| Crystal | Symmetry | Method | Interband ε2 (0.5 eV) | Interband ε2 (0.75 eV) | Interband ε2 (1 eV) | Interband ε2 (1.25 eV) | Interband ε2 (1.5 eV) | Interband ε2 (2 eV) |
|---|---|---|---|---|---|---|---|---|
| Ni3Bi2Se2 | C2/m, monoclinic | r2SCAN | 44 | 36 | 30 | 26 | 25 | 18 |
| LaNiAsO | P4/nmm, tetragonal | r2SCAN | 2.6 | 0.86 | 0.82 | 0.62 | 4.0 | 6.2 |